First-principles data

CaNiTi₂O₆ (C2/c, No. 15) by r2SCAN+U shifted to the HSE06 gap -> long-wavelength limit of the optical refractive index n_∞ 2.04, ε_inf 4.17, n(589 nm) 2.09, long-wavelength birefringence 0.093, Δn(589 nm) 0.103, Abbe coefficient 28
C₂₁H₁₆NOP (P1̄, No. 2) by r2SCAN+rVV10 shifted to the HSE06 gap -> long-wavelength limit of the optical refractive index n_∞ 1.87, ε_inf 3.50, n(589 nm) 1.95, long-wavelength birefringence 0.262, Δn(589 nm) 0.334, Abbe coefficient 13